First-principles data

At the r2SCAN meta-GGA level, Ti3CrB4 (space group Pmmm) shows an average partial charge on titanium by Bader partitioning of 1.43 e, an average partial charge on chromium by Bader partitioning of -0.42 e and an average partial charge on boron by Bader partitioning of -0.97 e. According to r2SCAN+rVV10, UPa₂Cs₃As₆ (space group C2/m) has a formation energy per atom of -0.9 eV atom⁻¹. According to r2SCAN meta-GGA, AgLi₂P₂O₇ (space group C2/c) has an EFG tensor eigenvalue Vzz for Li of -0.07 ×10²¹ V/m², a η of the EFG at Li of 0.69, a Li quadrupolar coupling constant CQ (absolute value) of 0.067 MHz, a position of the highest-frequency peak in the lithium NQR spectrum of 0.036 MHz, an EFG tensor eigenvalue Vzz for Ag of 1.80 ×10²¹ V/m² and a η of the EFG at Ag of 0.10. At the PBEsol+SOC level, ScAl6GaN8 (space group P3m1) (+3.6% uniaxial strain along [0001]) shows a computed E_gap of 2.3 eV. At the r2SCAN meta-GGA level, AlRhCoY₂ (space group Imm2) shows a formation energy per atom of -0.6 eV atom⁻¹. According to r2SCAN+rVV10, P-3m1 CaZn2As2(10-11) on P4mm BaTiO3(100) has a work of separation of 1.20 J m⁻², a minimum atom–atom distance between film and substrate of 2.29 Å and an interface dipole Δ of 0.00 eV. According to r2SCAN+rVV10, cubic ScNi₂(110) on cubic silver chloride (110) has a minimum atom–atom distance between film and substrate of 2.47 Å and an interface dipole Δ of -1.17 eV. At the r2SCAN+rVV10 level, NbY₃Rb₃S₈ (space group R3̄m) shows an E_hull of 68 meV/atom, an E_coh per atom of 5.06 eV atom⁻¹ and a theoretical density of 3.51 g cm⁻³.